Calculated properties

* C18H16BNO4 in Cc, No. 9: r2SCAN+rVV10 occupation n_2p per O atom 4.7, centre of gravity of the occupied O 2p states with respect to the top of the valence band -4.89 eV, occupation n_2p per N atom 3.2, centre of gravity of the occupied N 2p states with respect to the top of the valence band -7.38 eV
* C4H16Cl2CuN4O8 in P-1: r2SCAN+U+rVV10 occupation n_2p per N atom 4.1, centre of gravity of the occupied N 2p states with respect to the top of the valence band -5.67 eV, occupation n_1s per H atom 0.6, centre of gravity of the occupied H 1s states with respect to the top of the valence band -6.09 eV, occupation n_3d per Cu atom 9.3, centre of gravity of the occupied Cu 3d states with respect to the top of the valence band -3.36 eV
* LaMnAl11 in C2/m, No. 12: r²SCAN occupation n_3p per Al atom 2.1, occupied Al 3p band centre relative to EF -4.10 eV
* LaTi11O20 in P-1, No. 2: r2SCAN+U occupation n_5d per La atom 1.0, centre of gravity of the occupied La 5d states with respect to the top of the valence band -5.57 eV, occupation n_4f per La atom 0.2, centre of gravity of the occupied La 4f states with respect to the top of the valence band -4.58 eV, occupation n_3d per Ti atom 2.0, centre of gravity of the occupied Ti 3d states with respect to the top of the valence band -4.46 eV